DFT results

compound	symmetry	theory	cohesive energy by AFQMC [eV per atom]	share of the cohesive energy that comes from correlation [%]
monoclinic CuCdGaS3	No. 8	AFQMC on cohesion (with the RPA's size correction)	3.547	43
RbInTe2	I4/mcm	AFQMC on cohesion (with the RPA's size correction)	2.90	43.5